Compound	Space group	Functional	Remark	Result
rhombohedral CaReF₆	R-3, No. 148	LDA	other calculations of this phase find no net moment	total magnetic moment 3.00 μB/formula unit
orthorhombic CdSbO₂Cl	Pbcm, No. 57	r²SCAN	-	total spin moment 0.00 μB per formula unit
orthorhombic MnV₂S₃	Immm, No. 71	r²SCAN	-	net moment 0.00 μB/formula unit
hexagonal HfMoB₄	P6/mmm, No. 191	r²SCAN	-	total spin moment per formula unit 0.00 μB
hexagonal Ba₂Sr₂Ni₃F₁₄	P-62m, No. 189	PBE+U	another spin order may be lower	total spin moment 2.00 μB per formula unit
orthorhombic La₂Zn₃Ga₅	Ibam, No. 72	r²SCAN	-	magnetic moment 0.00 μB per formula unit
tetragonal Fe₃Pt₂Co₃	P-4m2, No. 115	revTPSS	another spin order may be lower	total magnetic moment 14.49 μB per formula unit
Y4Mg3Zn	P4/mmm	r²SCAN	-	net magnetic moment 0.45 μB per formula unit
AgCo	P-6m2	rSCAN	another spin order may be lower	total magnetic moment 1.78 μB/formula unit
trigonal LiPtTe₂	P-3m1, No. 164	r2SCAN+rVV10	-	net moment per formula unit 0.00 μB
triclinic NbTe₃Br₆	P1, No. 1	r2SCAN+rVV10	-	net moment m per formula unit 0.00 μB
K2ZnGeS4	I-42m	HSE06	-	total spin moment 0.00 μB/formula unit